Calculated properties

Compound  Symmetry  Functional  Sommerfeld coefficient γ [mJ/(mol K²)]
Nb6TaZr  Amm2, No. 38  PBEsol+DMFT  31.952
InCuTiZr  P4mm, No. 99  PBEsol+DMFT  8.668